First-principles data

At the SCAN level, TaMoS4 (#187) (remark: doubtful: it includes the strain energy of another functional's geometry) shows a heat of formation of -1.06 eV atom⁻¹. According to r²SCAN+D4, Ag2ZnCl4 (#70) has a net magnetization of 0.00 Bohr magnetons per atom. At the DFT (r2SCAN) level, TlHgTaF6 (F-43m) shows an ε∞ of 2.40, a wavenumber of the lowest optical phonon at the Γ point of 31 cm⁻¹ and a wavenumber of the highest vibrational mode at the Brillouin zone center with TO–LO splitting of 685 cm⁻¹. At the hybrid DFT (HSE06) level, GeAsSe (#36) shows a calculated E_gap of 1.60 eV. According to r²SCAN+rVV10, CsAgFeTe2 (#119) has a maximum local magnetic moment of 3.35 Bohr magnetons, a net magnetization of 0.00 T and an E(lowest non-FM order) − E(FM) of -32 meV per magnetic atom. At the r²SCAN+rVV10 level, Sr2PbSe3 (#123) shows a net magnetization of 0.00 Bohr magnetons per atom. At the PET-OMAD, quasi-harmonic to first order (on a structure that the potential relaxed and DFT didn't) level, Zr3N (#194) shows an αL (directional avg., 300 K, ML potential) of 7.5 10⁻⁶/K, a linear thermal expansivity α averaged over 300–1000 K with a machine-learned force field of 8.1 10⁻⁶/K, an average Grüneisen parameter at 300 K from a machine-learning potential of 1.25, an axial thermal expansivity along a at T = 300 K using a machine-learned force field of 6.1 10⁻⁶/K, an αb (300 K, MLIP) of 6.1 10⁻⁶/K and a MLIP-predicted c-axis CTE at 300 K of 10.2 10⁻⁶/K. At the r²SCAN+D4 level, Ag2ZrBr6 (#148) shows a net magnetization of 0.00 Bohr magnetons per atom. According to DFT (r2SCAN), thortveitite-type indium germanate (#12) has a hole effective mass in the heaviest direction of 7.30 m_0, a VB1–VB2 splitting at the VBM of 0.38 eV, a minimum energy separation to the next conduction band for states near the CBM of 4.44 eV, a closest approach in energy of the top valence band to the next lower band around the VBM of 0.02 eV, an energy of the lowest opposite-spin conduction state above the conduction band minimum of 0.00 eV and an absolute VBM offset between spin channels of 0.00 eV. At the DFT (r2SCAN) level, CeRuGa (#12) shows a heat of formation of -0.70 eV atom⁻¹. At the DFT (PBEsol) level, hcp lutetium (+2% equibiaxial strain in (0001)) shows a basal-plane ρλ of 14.03 10⁻¹⁶ Ω m², a c-axis resistivity–mean free path product of 5.937 10⁻¹⁶ Ω m², a strain energy Es of 7.527 meV/atom and a mean in-plane normal stress in the tension-positive convention of 2.192 GPa. According to r²SCAN+rVV10 with independent particles and HSE06's gap, at long wavelengths, Rb2SnO2 (#19) has a Δn(ω→0) in the IPA of 0.063 and an independent-particle refractive index in the long-wavelength limit of 1.92. At the DFT (r2SCAN) level, CaMg2Al20 (P4/nmm) shows a ρ of 2.62 g/cm3, a formation energy ΔEcp relative to the most competing phases of 29 meV/atom, an E_coh of 3.38 eV atom⁻¹ and an electronic density of states at the Fermi level N(EF) of 0.37 per eV per atom. According to PET-OMAD-S+D3(BJ) (machine-learned potential), a 2D form of ordered GaSe0.5S0.5 (#156) (3L) has a cleaving energy of 0.48 J m⁻². At the r²SCAN+U level, Rb8Mn4F19 (#99) shows a calculated minimum direct band gap of 2.36 eV. At the DFT (r2SCAN) level, BiSbTe2S (R3m) shows an electron band mass of 0.13 m_0.